Computed values

With r²SCAN, we obtain for orthorhombic YF3 (Pnma) a conventional cell volume (Z = 4) of 191.5 Å³.
Calculations on orthorhombic ytterbium diiodide (Pnnm, #58) with HSE06 yield a conventional cell volume (6 atoms) of 247.4 Å³.
Calculations on VCr2Se2Te4 (C2/m) with rVV10 yield a conventional cell volume (18 atoms) of 446.5 Å³.
Calculations on monoclinic Ca2MnTiO6 (P2_1/c, #14) with r²SCAN yield a conventional cell volume (Z = 2) of 213.6 Å³.
With r²SCAN+SOC, we obtain for CdSn4S5 (R-3m) a conventional cell volume (hexagonal axes) of 710.8 Å³ and a number of atoms in the cell of 30.
Calculations on triclinic Hf3Au3Zn3Al2Ga (P-1, #2) with HSE06 yield a conventional cell volume of 412.7 Å³, a number of formula units Z of 2 and a volume per atom of 17.20 Å³.
With PBE, we obtain for hexagonal Ni3Sn a conventional cell volume of 106.7 Å³ and a number of formula units Z of 2.
With r²SCAN, we obtain for cubic TiTaRu2 (Fm-3m, #225) a conventional cell volume of 241.0 Å³ and a number of formula units Z of 4.
With r²SCAN, we obtain for hexagonal HfCuGa (P6_3/mmc, #194) a conventional cell volume (Z = 2) of 95.82 Å³.
With PBEsol, we obtain for Ga3AlP2As2 (Cm) a conventional cell volume (16 atoms) of 342.7 Å³.
Calculations on tetragonal La3NiAg2 (P4/mmm, #123) with PBEsol yield a conventional cell volume of 146.9 Å³ and a number of atoms in the cell of 6.
With r²SCAN, we obtain for Y3PdAg2 (P4/mmm) a conventional cell volume of 138.0 Å³ and a number of atoms in the cell of 6.
With r²SCAN, we obtain for rhombohedral MoGa12Al6 (R-3, #148) a conventional cell volume (hexagonal axes, 57 atoms) of 1007 Å³ and a volume per atom of 17.66 Å³.
Calculations on monoclinic FeBeAl (C2, #5) with r²SCAN yield a conventional cell volume of 133.8 Å³ and a number of formula units Z of 4.
Calculations on HfAuIn (P-6m2) with r²SCAN+rVV10 yield a conventional cell volume of 59.02 Å³ and a number of atoms in the cell of 3.
With r²SCAN, we obtain for cubic RbLu2Cl6 (Fm-3m, #225) a conventional cell volume of 1108 Å³ and a number of atoms in the cell of 36.
Calculations on FeAsTe (P21/c) with r²SCAN+rVV10 yield a conventional cell volume (Z = 4) of 212.5 Å³.
With r²SCAN+D4, we obtain for monoclinic B16Se15S (Cm, #8) a conventional cell volume of 1035 Å³ and a number of formula units Z of 2.
With r²SCAN, we obtain for tetragonal NbW5Ta2 (I4/mmm, #139) a conventional cell volume (16 atoms) of 264.6 Å³.
Calculations on rhombohedral ScYS3 (R3c, #161) with PET-OMat-S (machine-learned potential) yield a conventional cell volume (hexagonal axes) of 696.8 Å³ and a number of atoms in the cell of 30.
With PBE+U, we obtain for tetragonal EuNi2Ge3 (I4/mmm, #139) a conventional cell volume (24 atoms) of 425.5 Å³.
Calculations on ZrNbMoN3 (P6322) with PBEsol yield a conventional cell volume (Z = 2) of 129.3 Å³ and a volume per atom of 10.77 Å³.
With r²SCAN+rVV10, we obtain for monoclinic Cs4RbAu2Cl3 (P2/m, #10) a conventional cell volume (Z = 1) of 344.4 Å³.
With r²SCAN+rVV10, we obtain for Ba2CaSn2Sb4 (C2/m) a conventional cell volume of 608.2 Å³, a number of atoms in the cell of 18 and a volume per atom of 33.79 Å³.
With r²SCAN+D4, we obtain for triclinic Bi4Nb4O15Cl2 (P-1, #2) a conventional cell volume (Z = 1) of 374.2 Å³.
With r²SCAN, we obtain for orthorhombic RhNiAgIr3 (Amm2, #38) a conventional cell volume (Z = 2) of 171.0 Å³.
With r²SCAN, we obtain for Ti3Nb4N7 (R-3m) a conventional cell volume (hexagonal axes, 42 atoms) of 429.4 Å³ and a volume per atom of 10.22 Å³.
Calculations on melilite-type Eu2MgSi2O7 with PBE+U yield a conventional cell volume (24 atoms) of 342.7 Å³ and a volume per atom of 14.28 Å³.
With r²SCAN+rVV10, we obtain for monoclinic Ni2Au2Se5 (P2_1/m, #11) a conventional cell volume (Z = 8) of 1464 Å³.
With WC, we obtain for cubic Hf3SbN (Pm-3m, #221) a conventional cell volume (5 atoms) of 87.44 Å³.
With HSE06, we obtain for trigonal Li2Zn2Mo2O9 (P-3c1, #165) a conventional cell volume of 324.0 Å³ and a number of atoms in the cell of 30.
With HSE06, we obtain for rhombohedral Na2AgTlF6 (R3, #146) a conventional cell volume (hexagonal axes) of 465.0 Å³ and a number of atoms in the cell of 30.